formula & space group & case & functional & remark & highest phonon wavenumber at q = 0 (without LO–TO splitting) [cm-1] \\
\hline
MgAu$_2$Sn & #225 & - & MACE-MPA-0 (machine-learned potential) & without LO-TO splitting & 170 \\
HfFe$_5$ & #216 & +3.6% axial strain in the [110] direction & PBEsol & without LO-TO splitting & 412 \\
LaAl$_3$(BO$_3$)$_4$ & #155 & - & r²SCAN & without LO-TO splitting & 1370 \\
Sc$_2$S$_2$Te & #71 & (100) biaxial strain, ε = +1.5% & r²SCAN & without LO-TO splitting & 306 \\
olivine-type LiNiPO$_4$ & - & - & HSE06+D3 & D3 may have made this false; without LO-TO splitting & 1171 \\
CaZrN2 & R-3m & at 8 GPa & r²SCAN & without LO-TO splitting & 643 \\
CaSiTeO$_6$ & #149 & - & optPBE-vdW & without LO-TO splitting & 709 \\
C$_6$H$_9$FO$_4$ & #19 & - & PET-MAD-S 1.6+D3(BJ) (machine-learned potential) & without LO-TO splitting & 3434 \\